First-principles data

r2SCAN+rVV10+SOC predicts that C8H8Br4 (space group P21/c) has a unit cell volume of 516.6 Å³ and a number of atoms in the cell of 40. r2SCAN gives MgSe2 (space group Pnnm) a unit cell volume of 138.7 Å³, a number of atoms in the cell of 6 and a volume per atom of 23.12 Å³. vdW-DF-cx gives Tl2PtSe4 (space group I4/m) a volume of the unit cell (Z = 2) of 400.7 Å³ and a volume per atom of 28.62 Å³. rVV10 predicts that tetragonal zircon bismuth orthovanadate (space group I41/amd) has a volume of the unit cell of 355.7 Å³ and a number of atoms in the cell of 24. vdW-DF-cx gives Ru2Rh (space group P63/mmc) a unit cell volume (Z = 2) of 80.76 Å³. r2SCAN predicts that Sr2Rh3Ga (space group R-3m) has a unit cell volume (hexagonal axes, 18 atoms) of 344.2 Å³. r2SCAN+U gives Rb3Mo10O30 (space group C2/m) a unit-cell volume (86 atoms) of 1270 Å³. r2SCAN gives Fe2CoSi2 (space group C2/m) a unit cell volume (Z = 4) of 209.2 Å³. WC predicts that LiMg2Pd (space group Fm-3m) has a volume of the conventional unit cell of 266.9 Å³, a number of formula units Z of 4 and a volume per atom of 16.68 Å³. PBE+U gives MgNiB3O7 (space group Cmme) a unit cell volume (Z = 4) of 409.0 Å³ and a volume per atom of 8.520 Å³. PBE predicts that K2Y2S3O (space group Pm) has a conventional cell volume of 195.1 Å³, a number of atoms in the cell of 8 and a volume per atom of 24.38 Å³. r2SCAN predicts that Y3IrPd2Al3 (space group P-62m) has a volume of the unit cell of 177.1 Å³ and a number of formula units Z of 1.